Simulation summary

Y₆Si₂BiSe₃ [#12]
functional: r2SCAN+rVV10
convex hull distance ΔE_hull: 44 meV/atom
E_coh: 5.42 eV/atom
DOS at EF: 0.19 per eV per atom
unrenormalized Sommerfeld coefficient γ0: 5.4 mJ/(mol K²)
calculated density: 5.59 g/cm3
heat of formation with spin-orbit effects included: -1.551 eV/atom

WCrB2 [I-4m2]
functional: r²SCAN
convex hull distance ΔE_hull: 0.0 meV/atom
E_coh: 6.36 eV/atom
DOS at EF: 0.27 per eV per atom
unrenormalized Sommerfeld coefficient γ0: 2.56 mJ/(mol K²)
calculated density: 11.25 g/cm3
heat of formation with spin-orbit effects included: -0.395 eV/atom

Ti6GaC4 [Cmcm]
functional: r²SCAN
convex hull distance ΔE_hull: 16 meV/atom
E_coh: 6.48 eV/atom
DOS at EF: 0.41 per eV per atom
unrenormalized Sommerfeld coefficient γ0: 10.6 mJ/(mol K²)
calculated density: 5.11 g/cm3

Zn₄Ru₂Y₃ [#12]
functional: r²SCAN
convex hull distance ΔE_hull: 80 meV/atom
E_coh: 3.75 eV/atom
DOS at EF: 0.45 per eV per atom
unrenormalized Sommerfeld coefficient γ0: 9.54 mJ/(mol K²)
calculated density: 6.97 g/cm3

La7Ni5In6Ge3 [P-6]
functional: r²SCAN
convex hull distance ΔE_hull: 0.0 meV/atom
E_coh: 4.34 eV/atom
DOS at EF: 0.53 per eV per atom
unrenormalized Sommerfeld coefficient γ0: 26.2 mJ/(mol K²)
calculated density: 7.40 g/cm3

Al₂PdIrFe₂Ti₂ [#115]
functional: r²SCAN
convex hull distance ΔE_hull: 46 meV/atom
E_coh: 5.29 eV/atom
DOS at EF: 0.34 per eV per atom
unrenormalized Sommerfeld coefficient γ0: 6.40 mJ/(mol K²)
calculated density: 8.61 g/cm3
heat of formation with spin-orbit effects included: -0.647 eV/atom

Al₄Ga₅Zn [#12]
functional: r²SCAN
convex hull distance ΔE_hull: 111 meV/atom
E_coh: 2.89 eV/atom
DOS at EF: 0.36 per eV per atom
unrenormalized Sommerfeld coefficient γ0: 8.6 mJ/(mol K²)
calculated density: 4.87 g/cm3

PaHTe [#187]
functional: r²SCAN
convex hull distance ΔE_hull: 0.0 meV/atom
E_coh: 4.50 eV/atom
DOS at EF: 0.22 per eV per atom
unrenormalized Sommerfeld coefficient γ0: 1.56 mJ/(mol K²)
calculated density: 9.65 g/cm3
heat of formation with spin-orbit effects included: -0.828 eV/atom

Zn₁₁AgSr [#12]
functional: r²SCAN
convex hull distance ΔE_hull: 88 meV/atom
E_coh: 1.73 eV/atom
DOS at EF: 0.33 per eV per atom
unrenormalized Sommerfeld coefficient γ0: 10.0 mJ/(mol K²)
calculated density: 7.18 g/cm3

GaNiV₆ [#200]
functional: r²SCAN
convex hull distance ΔE_hull: 35 meV/atom
E_coh: 4.63 eV/atom
DOS at EF: 1.05 per eV per atom
unrenormalized Sommerfeld coefficient γ0: 19.84 mJ/(mol K²)
calculated density: 6.96 g/cm3

Sc3ZnGa2 [P-3m1]
functional: r²SCAN
convex hull distance ΔE_hull: 22 meV/atom
E_coh: 3.79 eV/atom
DOS at EF: 0.52 per eV per atom
unrenormalized Sommerfeld coefficient γ0: 7.44 mJ/(mol K²)
calculated density: 5.08 g/cm3

Sn₃Ga₂In [#224]
functional: r²SCAN
convex hull distance ΔE_hull: 162 meV/atom
E_coh: 2.81 eV/atom
DOS at EF: 0.49 per eV per atom
unrenormalized Sommerfeld coefficient γ0: 6.96 mJ/(mol K²)
calculated density: 6.39 g/cm3
heat of formation with spin-orbit effects included: 0.165 eV/atom

Ga₂V₃Ti₃ [#25]
functional: r²SCAN
convex hull distance ΔE_hull: 47 meV/atom
E_coh: 4.51 eV/atom
DOS at EF: 0.85 per eV per atom
unrenormalized Sommerfeld coefficient γ0: 16.00 mJ/(mol K²)
calculated density: 5.96 g/cm3

Sc6SnBi2Te3 [C2/m]
functional: r2SCAN+rVV10
convex hull distance ΔE_hull: 30 meV/atom
E_coh: 4.53 eV/atom
DOS at EF: 0.39 per eV per atom
unrenormalized Sommerfeld coefficient γ0: 11.0 mJ/(mol K²)
calculated density: 6.37 g/cm3
heat of formation with spin-orbit effects included: -1.071 eV/atom

Ga₃CuGd [#107]
functional: r²SCAN
convex hull distance ΔE_hull: 0.0 meV/atom
E_coh: 3.82 eV/atom
DOS at EF: 0.26 per eV per atom
unrenormalized Sommerfeld coefficient γ0: 3.05 mJ/(mol K²)
calculated density: 8.03 g/cm3

SnCa₇Ge₂N₂ [#65]
functional: r²SCAN
convex hull distance ΔE_hull: 13 meV/atom
E_coh: 3.81 eV/atom
DOS at EF: 0.19 per eV per atom
unrenormalized Sommerfeld coefficient γ0: 5.5 mJ/(mol K²)
calculated density: 3.47 g/cm3
heat of formation with spin-orbit effects included: -0.879 eV/atom

Au₂Ba₃ [#167]
functional: r²SCAN
convex hull distance ΔE_hull: 8 meV/atom
E_coh: 3.24 eV/atom
DOS at EF: 0.64 per eV per atom
unrenormalized Sommerfeld coefficient γ0: 7.55 mJ/(mol K²)
calculated density: 6.05 g/cm3
heat of formation with spin-orbit effects included: -0.640 eV/atom

Rh₃Y₄ [#220]
functional: r²SCAN
convex hull distance ΔE_hull: 49 meV/atom
E_coh: 5.43 eV/atom
DOS at EF: 0.59 per eV per atom
unrenormalized Sommerfeld coefficient γ0: 9.73 mJ/(mol K²)
calculated density: 7.01 g/cm3

NbNiON [#129]
functional: r²SCAN
convex hull distance ΔE_hull: 659 meV/atom
E_coh: 5.51 eV/atom
DOS at EF: 0.36 per eV per atom
unrenormalized Sommerfeld coefficient γ0: 3.40 mJ/(mol K²)
calculated density: 8.03 g/cm3

Pd₃MnCa₂As₄ [#115]
functional: r²SCAN
convex hull distance ΔE_hull: 51 meV/atom
E_coh: 3.91 eV/atom
DOS at EF: 0.39 per eV per atom
unrenormalized Sommerfeld coefficient γ0: 9.1 mJ/(mol K²)
calculated density: 6.55 g/cm3

Cr2Pd9Ag [P4/mmm]
functional: r²SCAN
convex hull distance ΔE_hull: 5 meV/atom
E_coh: 4.01 eV/atom
DOS at EF: 1.35 per eV per atom
unrenormalized Sommerfeld coefficient γ0: 38.0 mJ/(mol K²)
calculated density: 10.81 g/cm3

Zn₁₂Ca [#139]
functional: r²SCAN
convex hull distance ΔE_hull: 46 meV/atom
E_coh: 1.67 eV/atom
DOS at EF: 0.23 per eV per atom
unrenormalized Sommerfeld coefficient γ0: 7.2 mJ/(mol K²)
calculated density: 6.86 g/cm3

Ni₄Co₅ [#139]
functional: r²SCAN
convex hull distance ΔE_hull: 24 meV/atom
E_coh: 4.69 eV/atom
DOS at EF: 0.87 per eV per atom
unrenormalized Sommerfeld coefficient γ0: 18.45 mJ/(mol K²)
calculated density: 9.22 g/cm3

ZnNi₂ScY [#44]
functional: r²SCAN
convex hull distance ΔE_hull: 16 meV/atom
E_coh: 4.23 eV/atom
DOS at EF: 0.57 per eV per atom
unrenormalized Sommerfeld coefficient γ0: 6.70 mJ/(mol K²)
calculated density: 6.19 g/cm3